With r2SCAN meta-GGA, we obtain for Al4InRhY in P4/mmm, #123 an imaginary dielectric function ε2 (interband only) at 0.5 eV of 25, an imaginary dielectric function ε2 (interband only) at 0.75 eV of 23, an imaginary dielectric function ε2 (interband only) at 1 eV of 18, an imaginary dielectric function ε2 (interband only) at 1.25 eV of 18, an imaginary dielectric function ε2 (interband only) at 1.5 eV of 19 and an imaginary dielectric function ε2 (interband only) at 2 eV of 18.

With PBEsol, with HSE06's band energies, we obtain for tungsten diselenide in R3m, #160 an electron mobility weighted by the density-of-states effective mass to the power 3/2 of 1200 cm²/Vs, a p-type weighted mobility μp(md*/m0)^(3/2) of 230 cm²/Vs, a hole mobility perpendicular to the c axis in a tetragonal, trigonal or hexagonal crystal of 500 cm²/Vs, an electron mobility along the c axis of a tetragonal, trigonal or hexagonal crystal of 1600 cm²/Vs and an ambipolar electron-hole mobility of 634 cm²/Vs.

With r2SCAN+rVV10, we obtain for Pb2OICl in Cmme an avg. Bader charge (Pb) of 1.27 e, an avg. Bader charge (O) of -1.24 e, an avg. Bader charge (I) of -0.62 e and an avg. Bader charge (Cl) of -0.68 e.

Calculations on Ba3Al2SnSi in Imm2 with r2SCAN meta-GGA yield an EFG tensor eigenvalue Vzz for Sn of -3.76 ×10²¹ V/m², an asymmetry parameter η of the Sn EFG tensor of 0.56, an EFG tensor eigenvalue Vzz for Si of 1.39 ×10²¹ V/m² and an asymmetry parameter η of the Si EFG tensor of 0.43.

Calculations on Cr3CsSe3 in P63/m, #176 with r2SCAN+SOC yield a magnetic anisotropy energy density of -0.61 MJ/m³ and a MAE of -0.23 meV per magnetic atom.

Calculations on TiTaTe4 in P2/m with r2SCAN+D4 yield an E_exf of 17.9 meV/Å^2 and an exfoliation energy E_exf (dispersion term omitted) of 6 meV/Å^2.

With r2SCAN meta-GGA, we obtain for melt-quenched amorphous Ge0.39Si0.24Te0.37 (remark: a learned potential made the glass) a static relative permittivity of 20.178.

With HSE06 hybrid DFT, we obtain for ordered Fe3Al0.5Ga0.5 in P4/mmm, #123 (superlattice period 1 + 1) (remark: doubtful: it includes the strain energy of another functional's geometry) a formation energy per atom of -0.01 eV per atom.

Calculations on Al-site Mg in Al2Cu2TeS3 in C2, #5 with r2SCAN with HSE06 band edges yield a (0/-) charge transition level above the VBM of 0.11 eV and a (0/-) charge transition level below the CBM of 2.27 eV.

Calculations on Sc3GaN in Cmcm with r2SCAN meta-GGA yield a 3d-projected local density of states at the Fermi level per eV per scandium atom of 0.61, a 4s-projected local density of states at the Fermi level per eV per gallium atom of 0.009, a 4p-projected local density of states at the Fermi level per eV per gallium atom of 0.12 and a 2p-projected local density of states at the Fermi level per eV per nitrogen atom of 0.022.

With r2SCAN meta-GGA, we obtain for CaPtSn4 in P21/m an energy width ΔE of the hyperbolic window of 0.00 eV and an average interband ε₂ between 800 and 2500 nm of 61.

With HSEsol, we obtain for CaSm2Se4 in I-42d (remark: 4f levels left out) a theoretical Eg (direct) of 2.39 eV and a theoretical Eg (with SOC) of 2.22 eV.

With r2SCAN meta-GGA, we obtain for TbWB4 in Pbam an effective mass of electrons along the crystallographic c axis of 0.37 m_e, a me*[100] of 0.50 m_e and a me*[010] of 0.77 m_e.

Calculations on Na4Pd2O in C2/c with phonons alone in PBEsol, at 300 K yield an electron MFP at 300 K of 25.1 nm.

With r2SCAN and r2SCAN+rVV10, we obtain for Rb4OBr2 in I4/mmm, #139 a static relative permittivity of 8.9.

With r2SCAN+rVV10, we obtain for the (100) facet of MoKPO5Cl in P4/nmm, #129 (6.4 Å thick film) a surface electron affinity of 3.53 eV.

Calculations on the (100) facet of Hg3AgPd4 in P4/mmm, #123 with r2SCAN meta-GGA yield an E_surf of 0.95 J/m².

Calculations on NaGe2N3 in Cmc21, #36 with r2SCAN meta-GGA yield an electron Fröhlich coupling constant of 0.726, an Eb (electron polaron) of 60 meV, an electron effective mass including polaronic renormalisation of 0.32 m_e, a Fröhlich α (holes) of 2.26, an E_bind of the hole polaron of 191 meV and a hole effective mass including the polaron correction of 4.1 m_e.

Calculations on Cs3Tm2BiTe6 in C2/m with r2SCAN+rVV10 yield a me* at 9° from the ab-plane normal of 0.51 m_e, a me*[010] of 0.64 m_e and an electron effective mass along a direction 9° from [100] of 0.74 m_e.

With HSE06 with r2SCAN's spin-orbit shift, we obtain for BiITe/PtSe2 bilayer a theoretical band gap of PtSe2 of 1.74 eV.

With r2SCAN+U, we obtain for V4SrO8 in C2/m, #12 an a-axis hole mass mh,a of 0.92 m_e, a hole effective mass along b of 3.2 m_e and a hole effective mass perpendicular to the ab plane of 28 m_e.

With r2SCAN meta-GGA, we obtain for the (01-12) surface of Fe3Ge2 in R-3m (ending in Fe over Ge) a surface relaxation Δz of the outer Fe atoms (relative to the slab center, outward positive) of -0.03 Å.

Calculations on Mg3Sc4Hf in P4/mmm with MS-B86bl yield a formation energy per atom of -0.02 eV per atom.

Calculations on C34H26 in P-1, #2 (at p = 1 GPa) with DD-RSH-CAM yield a theoretical energy gap of 2.97 eV.